Simulation summary

| Compound | Space group | Theory | Result |
|---|---|---|---|
| Sc2AlSi2 | Pbam, orthorhombic | r2SCAN | net magnetic moment μ 0.00 Bohr magnetons per atom |
| V14OsSb | Pm-3m | PBEsol | mass density 7.92 g/cm3; density of states at the Fermi level 1.26 per eV per atom |